[r2SCAN+rVV10] triclinic C₂₄H₁₈N₄O₆PdS₂ [P-1, triclinic]: E(VB) − E(VB−1) = 0.19 eV